Q: What does r2SCAN+rVV10 give for Bi3SbAs4 (Pm-3m)?
A: The n(Sb 5p) per atom summed over filled states is 2.8, the occupied Sb 5p band centre relative to E_F is -3.52 eV, the n(As 4s) per atom summed over filled states is 1.8, the occupied As 4s band centre relative to E_F is -10.63 eV, the n(As 4p) per atom summed over filled states is 3.6 and the occupied As 4p band centre relative to E_F is -2.90 eV.

Task: estimate the r²SCAN result for RuCoMnV (F-43m).
Answer: n(Ru 4d) per atom summed over filled states 7.4 and occupied Ru 4d band centre relative to E_F -3.04 eV

Q: What does r2SCAN+rVV10 give for C15H14N2O (P2_1)?
A: The n(C 2p) per atom summed over filled states is 2.7, the C 2p-band center vs. VBM (occupied states) is -5.55 eV, the n(H 1s) per atom summed over filled states is 0.6, the H 1s-band center vs. VBM (occupied states) is -6.39 eV, the n(O 2p) per atom summed over filled states is 4.6 and the O 2p-band center vs. VBM (occupied states) is -4.36 eV.

Q: What does r²SCAN give for ZrMo2Mn9 (Cm)?
A: The n(Zr 4d) per atom summed over filled states is 3.3, the occupied Zr 4d band centre relative to E_F is -2.05 eV, the n(Mo 4d) per atom summed over filled states is 5.4, the occupied Mo 4d band centre relative to E_F is -2.11 eV, the n(Mn 3d) per atom summed over filled states is 5.7 and the occupied Mn 3d band centre relative to E_F is -2.82 eV.

Q: What does r²SCAN give for InMnCo2 (P4/mmm)?
A: The n(Co 3d) per atom summed over filled states is 7.9, the occupied Co 3d band centre relative to E_F is -1.56 eV, the n(Mn 3d) per atom summed over filled states is 5.7, the occupied Mn 3d band centre relative to E_F is -1.90 eV, the n(In 5s) per atom summed over filled states is 1.1 and the occupied In 5s band centre relative to E_F is -6.54 eV.

Q: What does r²SCAN give for Ga6Ta10C (P-31m)?
A: The n(Ta 5d) per atom summed over filled states is 4.0, the occupied Ta 5d band centre relative to E_F is -2.38 eV, the n(Ga 4s) per atom summed over filled states is 1.0, the occupied Ga 4s band centre relative to E_F is -7.27 eV, the n(Ga 4p) per atom summed over filled states is 2.4 and the occupied Ga 4p band centre relative to E_F is -3.05 eV.

Q: What does r²SCAN give for Ca8IrSn2 (C2/m)?
A: The n(Ir 5d) per atom summed over filled states is 8.8, the occupied Ir 5d band centre relative to E_F is -1.82 eV, the n(Sn 5s) per atom summed over filled states is 1.7, the occupied Sn 5s band centre relative to E_F is -7.20 eV, the n(Sn 5p) per atom summed over filled states is 4.5 and the occupied Sn 5p band centre relative to E_F is -1.76 eV.

Q: What does r²SCAN give for GaCu2Sc2 (P4/mbm)?
A: The n(Ga 4p) per atom summed over filled states is 2.8 and the occupied Ga 4p band centre relative to E_F is -2.41 eV.